[SevenNet-0 (machine-learned potential)] AgAuICl (No. 8): lowest optical phonon at the zone centre (negative if imaginary) = 25.56 cm⁻¹
[WC] SnPb2CGe2 (No. 119): lowest optical phonon at the zone centre (negative if imaginary) = 35.01 cm⁻¹
[PET-MAD-S 1.6 (machine-learned potential)] NaRhS2 (No. 164): lowest optical phonon at the zone centre (negative if imaginary) = 138.1 cm⁻¹
[MACE-MPA-0 (machine-learned potential)] InAu2Sb (No. 6), ε_[010] = +0.75%, uniaxial: lowest optical phonon at the zone centre (negative if imaginary) = 31.99 cm⁻¹
[DFT (PBEsol)] Li5HF4 (No. 166): lowest optical phonon at the zone centre (negative if imaginary) = 109.6 cm⁻¹, mean electronic relative permittivity = 2.380, long-wavelength refractive index (mean over directions) = 1.543, birefringence (extraordinary less ordinary index) = -0.050
[DFT (r2SCAN)] TaAu (P4/nmm), -1.2% uniaxial strain along [100]: lowest optical phonon at the zone centre (negative if imaginary) = 46.00 cm⁻¹
[EAM (force field)] Pt2AgCu4 (No. 160): lowest optical phonon at the zone centre (negative if imaginary) = 27.91 cm⁻¹
[HSE06+D3(BJ)] ZrSHCl (No. 160), ε_[1-100] = +2.4%, uniaxial: lowest optical phonon at the zone centre (negative if imaginary) = 190.1 cm⁻¹
[DFT (PBEsol)] RhPtAl2 (No. 65): lowest optical phonon at the zone centre (negative if imaginary) = 39.52 cm⁻¹
[DFT (PBEsol)] FeP2 (No. 140): lowest optical phonon at the zone centre (negative if imaginary) = 184.7 cm⁻¹
[PET-OMAD-S (machine-learned potential)] AgAlGeS4 (No. 82): lowest optical phonon at the zone centre (negative if imaginary) = 61.44 cm⁻¹
[MACE-MPA-0 (machine-learned potential)] V4In3 (No. 191), constrained to the Ti4In3 lattice: lowest optical phonon at the zone centre (negative if imaginary) = -40.44 cm⁻¹
[DFT (r2SCAN)] In2Te5 (I4/m), -4.5% biaxial strain in the (001) plane: lowest optical phonon at the zone centre (negative if imaginary) = 43.57 cm⁻¹, mean electronic relative permittivity = 13.63, long-wavelength refractive index (mean over directions) = 3.691
[PET-OMAD-S+D3(BJ) (machine-learned potential)] HfTeS4 (No. 12): lowest optical phonon at the zone centre (negative if imaginary) = 55.62 cm⁻¹
[DFT (PBEsol)] ZrMo2N3 (No. 129): lowest optical phonon at the zone centre (negative if imaginary) = -157.8 cm⁻¹
[DFT (PBEsol)] Ni4BSi (No. 123): lowest optical phonon at the zone centre (negative if imaginary) = 153.2 cm⁻¹
[hybrid DFT (HSE06)] CoPS (No. 31), ε_[100] = +1%, uniaxial: lowest optical phonon at the zone centre (negative if imaginary) = 204.1 cm⁻¹
[hybrid DFT (HSE06)] Mg2GeO4 (No. 227), ε_[001] = +3%, uniaxial: lowest optical phonon at the zone centre (negative if imaginary) = 195.9 cm⁻¹
[hybrid DFT (HSE06)] Ga3BAs4 (No. 115), constrained to the Ga3BP4 lattice: lowest optical phonon at the zone centre (negative if imaginary) = 50.34 cm⁻¹
[DFT (PBEsol)] CaF2-type NiSi2, strained +4.5% in shear between [110] and [001]: lowest optical phonon at the zone centre (negative if imaginary) = 290.4 cm⁻¹
[hybrid DFT (HSE06)] Rh4Ni (I4/m): lowest optical phonon at the zone centre (negative if imaginary) = 130.2 cm⁻¹
[DFT (PBEsol)] SrBaO2 (I41/amd): lowest optical phonon at the zone centre (negative if imaginary) = 85.70 cm⁻¹
[PET-OMat-S (machine-learned potential)] MgHg4Se4Te (No. 119), ε_biax = +3.6% in the (001) plane: lowest optical phonon at the zone centre (negative if imaginary) = 20.39 cm⁻¹
[r2SCAN+rVV10] SnGe3SeTe3 (Pm), -0.5% biaxial strain in the (001) plane: lowest optical phonon at the zone centre (negative if imaginary) = 24.60 cm⁻¹